Simulation summary

Within r2SCAN+SOC, Cd₄TeSe₂S (space group I4̄2m, #121) (remark: The undoped crystal's own electrons and holes change the coefficient by 10 μV/K or more up to 10¹⁸ per cm³ at 900 K, and the second set's often at heavier doping and lower temperature too. Those values hang on the gap, and on giving electrons and holes the same relaxation time. r2SCAN usually makes a gap too narrow. HSE06 gives these bands a gap of 1.43 eV) is found to have a thermoelectric power of the undoped crystal at 600 K with density-of-states scattering of -847 μV K⁻¹ and a thermoelectric power of the undoped crystal at 900 K with density-of-states scattering of -558 μV K⁻¹.
Within TPSS, Ag₂AuTlTiSe₄ (space group P4̄2m, #111) is found to have a cell volume per atom of 29.0 Å³/atom.